Simulation summary

crystal & symmetry & functional & result & measured \\
\hline
Cs3HSe2O8 & C2/m & HSE06 hybrid DFT & electronic dielectric constant 2.47; refr. index 1.57; optical anisotropy Δn 0.044; sub-gap reflectivity R 0.049; optical polarizability 21.4 Å³ per formula unit & - \\
rhombohedral barium metasilicate & R$\bar{3}$m, No. 166 & HSE06 hybrid DFT & electronic dielectric constant 3.57; refr. index 1.89; optical anisotropy Δn 0.014; sub-gap reflectivity R 0.095; optical polarizability 6.52 Å³ per formula unit & BaSiO3 (amorphous): refractive index = 1.646 (at 589 nm) \\
monoclinic YSeO$_3$F & P2$_1$/m, No. 11 & HSE06 hybrid DFT & electronic dielectric constant 2.70; refr. index 1.64; optical anisotropy Δn 0.207; sub-gap reflectivity R 0.059; optical polarizability 8.69 Å³ per formula unit & - \\
rhombohedral Lu$_4$Sr$_3$O$_9$ & R32, No. 155 & HSE06 hybrid DFT & electronic dielectric constant 3.52; refr. index 1.88; optical anisotropy Δn 0.029; sub-gap reflectivity R 0.093; optical polarizability 26.7 Å³ per formula unit & - \\
monoclinic EuPSe$_3$ & P2$_1$/c, No. 14 & HSE06 hybrid DFT & electronic dielectric constant 6.26; refr. index 2.50; optical anisotropy Δn 0.043; sub-gap reflectivity R 0.184; optical polarizability 19.6 Å³ per formula unit & - \\
MgPdTeO6 & P-31c & r2SCAN meta-GGA & electronic dielectric constant 5.04; ε$_{ion}$ 5.33; refr. index 2.25; optical anisotropy Δn 0.515; sub-gap reflectivity R 0.147; optical polarizability 13.8 Å³ per formula unit & - \\
hexagonal lanthanum fluoroselenide & P$\bar{6}$m2, No. 187 & r2SCAN meta-GGA & electronic dielectric constant 5.81; ε$_{ion}$ 11.4; refr. index 2.41; optical anisotropy Δn 0.098; sub-gap reflectivity R 0.171; optical polarizability 9.44 Å³ per formula unit & - \\
AlTe & R3m & r²SCAN and r²SCAN+rVV10 & electronic dielectric constant 7.14; ε$_{ion}$ 1.44; refr. index 2.67; optical anisotropy Δn 0.352; sub-gap reflectivity R 0.207; optical polarizability 10.0 Å³ per formula unit & - \\
Cd(H2PO3)2·H2O & P-1 & HSE06 hybrid DFT & electronic dielectric constant 2.52; refr. index 1.59; optical anisotropy Δn 0.070; sub-gap reflectivity R 0.051; optical polarizability 13.0 Å³ per formula unit & - \\
orthorhombic La$_2$Se$_2$S & Cmc2$_1$, No. 36 & r²SCAN and r²SCAN+rVV10 & electronic dielectric constant 7.23; ε$_{ion}$ 10.9; refr. index 2.69; optical anisotropy Δn 0.099; sub-gap reflectivity R 0.210; optical polarizability 22.5 Å³ per formula unit & - \\
hexagonal Ca$_3$IrC$_3$N$_3$ & P6$_3$/m, No. 176 & HSE06 hybrid DFT & electronic dielectric constant 5.24; refr. index 2.29; optical anisotropy Δn 0.260; sub-gap reflectivity R 0.154; optical polarizability 22.5 Å³ per formula unit & - \\
rhombohedral WScN$_3$ & R3c, No. 161 & r2SCAN meta-GGA & electronic dielectric constant 11.3; ε$_{ion}$ 56.1; refr. index 3.36; optical anisotropy Δn 0.515; sub-gap reflectivity R 0.293; optical polarizability 10.7 Å³ per formula unit & - \\
KAg2CeCl8 & P-1 & r²SCAN+rVV10 shifted to the HSE06 gap & electronic dielectric constant 18.0; n at 589 nm 1.67; optical anisotropy Δn in the long-wavelength limit 4.671; Δn at 589 nm 1.568; E$_{onset}$ (direct absorption, α = 1/μm) 0.48 eV & - \\
ruarsite (RuAsS) & P21/c & r2SCAN meta-GGA & electronic dielectric constant 17.8; ε$_{ion}$ 6.98; refr. index 4.22; optical anisotropy Δn 0.166; sub-gap reflectivity R 0.381; optical polarizability 9.87 Å³ per formula unit & - \\
monoclinic PdPb$_2$Br$_6$ & P2$_1$/c, No. 14 & r²SCAN and r²SCAN+rVV10 & electronic dielectric constant 6.29; ε$_{ion}$ 20.2; refr. index 2.51; optical anisotropy Δn 0.126; sub-gap reflectivity R 0.185; optical polarizability 39.8 Å³ per formula unit & - \\
tetragonal MgP$_2$ & P4$_3$2$_1$2, No. 96 & r2SCAN meta-GGA & electronic dielectric constant 6.88; ε$_{ion}$ 1.72; refr. index 2.62; optical anisotropy Δn 0.194; sub-gap reflectivity R 0.201; optical polarizability 10.9 Å³ per formula unit & - \\
triclinic AuCaF$_5$ & P$\bar{1}$, No. 2 & r2SCAN meta-GGA & electronic dielectric constant 2.27; ε$_{ion}$ 4.16; refr. index 1.51; optical anisotropy Δn 0.178; sub-gap reflectivity R 0.041; optical polarizability 8.42 Å³ per formula unit & - \\
tetragonal Cs$_2$ThAs$_2$O$_8$ & I4$_1$/amd, No. 141 & HSE06 hybrid DFT & electronic dielectric constant 2.81; refr. index 1.68; optical anisotropy Δn 0.015; sub-gap reflectivity R 0.064; optical polarizability 22.6 Å³ per formula unit & - \\
Al4(P2S6)3 & C2 & r²SCAN and r²SCAN+rVV10 & electronic dielectric constant 5.70; ε$_{ion}$ 3.28; refr. index 2.39; optical anisotropy Δn 0.508; sub-gap reflectivity R 0.168; optical polarizability 83.6 Å³ per formula unit & - \\
rhombohedral InZn$_2$SbO$_6$ & R3, No. 146 & r2SCAN meta-GGA & electronic dielectric constant 4.30; ε$_{ion}$ 11.3; refr. index 2.07; optical anisotropy Δn 0.035; sub-gap reflectivity R 0.122; optical polarizability 14.2 Å³ per formula unit & - \\
monoclinic InGeS$_3$ & C2/m, No. 12 & HSE06 hybrid DFT & electronic dielectric constant 6.62; refr. index 2.57; optical anisotropy Δn 0.229; sub-gap reflectivity R 0.194; optical polarizability 17.6 Å³ per formula unit & - \\
trigonal NiMgSrF$_6$ & P$\bar{3}$1c, No. 163 & HSE06 hybrid DFT & electronic dielectric constant 2.04; refr. index 1.43; optical anisotropy Δn 0.010; sub-gap reflectivity R 0.031; optical polarizability 7.62 Å³ per formula unit & - \\
monoclinic Ru$_3$Ba$_2$O$_{10}$ & C2/m, No. 12 & HSE06 hybrid DFT & electronic dielectric constant 6.85; refr. index 2.62; optical anisotropy Δn 0.940; sub-gap reflectivity R 0.200; optical polarizability 33.7 Å³ per formula unit & - \\
CuMg2O3 & C2/m & HSE06 hybrid DFT & electronic dielectric constant 3.86; refr. index 1.97; optical anisotropy Δn 0.267; sub-gap reflectivity R 0.106; optical polarizability 6.61 Å³ per formula unit & - \\